Simulation summary

| Formula | Space group | Functional | Result |
|---|---|---|---|
| Rb2Ni2PtSe4 | Fmmm | r2SCAN+rVV10 shifted to the HSE06 gap | theoretical onset above band gap 0.27 eV; onset of direct absorption at 10 per μm 2.20 eV; direct absorption at 589 nm 4.9 per μm; efficiency of an ideal solar cell 0.5 μm thick by direct absorption 19.0 % |
| Li6Ag4Cd2In7AsS20 | I-4 | r2SCAN+rVV10 | density 4.01 g/cm³; cohesive energy 3.51 eV/atom |